* rhombohedral Ti2V6C5 (R-3m): PBE volume of the unit cell (hexagonal axes) 425.1 Å³, number of formula units Z 3, volume per atom 10.90 Å³
* monoclinic Au2BiSbTe4 (Cc): PBE volume of the unit cell (Z = 4) 1000 Å³
* monoclinic Na2PdZnO4 (P2/m): HSEsol volume of the unit cell 84.46 Å³, number of formula units Z 1
* monoclinic AlGaAs2 (Cm): GFN1-xTB (tight binding) volume of the unit cell 547.5 Å³, number of formula units Z 6, volume per atom 22.81 Å³
* Li2GaVO4 (C2/m): PBEsol volume of the unit cell 141.3 Å³, number of formula units Z 2, volume per atom 8.832 Å³
* GaSe3 (Cmcm): rev-vdW-DF2 volume of the unit cell (16 atoms) 372.5 Å³, volume per atom 23.28 Å³
* orthorhombic Mg2LaScMn4Al2 (C222): AM05 volume of the unit cell (Z = 2) 352.1 Å³
* rocksalt lead(II) selenide: LDA volume of the unit cell (Z = 4) 216.4 Å³
* trigonal Nb2VS2Se4 (P3m1): rev-vdW-DF2 volume of the unit cell 187.1 Å³, number of atoms in the cell 9, volume per atom 20.79 Å³
* monoclinic Sn2GeN4 (P2_1/m): PBEsol volume of the unit cell (Z = 2) 212.1 Å³
* rutile SnO2 (P42/mnm): rigid-ion Morse (force field) volume of the unit cell 71.80 Å³, number of formula units Z 2
* tetragonal Hf4Fe3Ir (P4/mmm): LDA volume of the unit cell 120.1 Å³, number of atoms in the cell 8
* cubic ScZrIrPd (F-43m): r2SCAN volume of the unit cell 283.4 Å³, number of atoms in the cell 16, volume per atom 17.71 Å³
* RbBrCl2 (P63/mmc): LDA volume of the unit cell 330.5 Å³, number of formula units Z 2, volume per atom 41.31 Å³
* monoclinic V2ReO6 (C2/m): r2SCAN volume of the unit cell (Z = 4) 371.9 Å³
* cubic InGaO3 (Pm-3m): r2SCAN volume of the unit cell (Z = 1) 54.76 Å³
* tetragonal La2Ga2AlAs5 (I-4m2): PBEsol volume of the unit cell 565.0 Å³, number of atoms in the cell 20
* orthorhombic Nb2MoSb (Ama2): r2SCAN volume of the unit cell (Z = 4) 282.6 Å³
* rhombohedral Ge7C (R3): SevenNet-l3i5 (machine-learned potential) volume of the unit cell (hexagonal axes) 466.1 Å³, number of formula units Z 3
* tetragonal Cd4ZnSe5 (I-4): HSE06 volume of the unit cell 554.3 Å³, number of formula units Z 2
* Mg2ZrAlB8 (P6/mmm): r2SCAN volume of the unit cell (Z = 1) 113.9 Å³
* AgTaO3 (R-3c): MACE-MPA-0 (machine-learned potential) volume of the unit cell (hexagonal axes, 30 atoms) 375.2 Å³, volume per atom 12.51 Å³
* orthorhombic Mg4RhGa3 (Pmm2): r2SCAN volume of the unit cell (8 atoms) 143.3 Å³, volume per atom 17.91 Å³
* orthorhombic CaWMoO7 (Pma2): r2SCAN volume of the unit cell 318.2 Å³, number of atoms in the cell 20
* cubic Cs2CuAlI6 (Fm-3m): PET-MAD-S 1.6 (machine-learned potential) volume of the unit cell 1492 Å³, number of formula units Z 4, volume per atom 37.30 Å³
* tetragonal Mg2YFe2 (I4/mmm): SevenNet-0 (machine-learned potential) volume of the unit cell (10 atoms) 196.1 Å³, volume per atom 19.61 Å³
* tetragonal Ga2SbP (P-4m2): r2SCAN volume of the unit cell (4 atoms) 97.30 Å³, volume per atom 24.33 Å³
* In2Ga3AsN4 (P1): PET-MAD-S 1.6 (machine-learned potential) volume of the unit cell 148.4 Å³, number of formula units Z 1, volume per atom 14.84 Å³
* trigonal MgHg5S3Te3 (P3m1): MS2 volume of the unit cell (12 atoms) 358.7 Å³
* cinnabar CdTe (P3121): r2SCAN volume of the unit cell (6 atoms) 188.7 Å³
* scheelite-type strontium chromate: PBE volume of the unit cell 344.2 Å³, number of atoms in the cell 24
* Ti3TaCoAl5 (P4mm): r2SCAN volume of the unit cell 151.7 Å³, number of formula units Z 1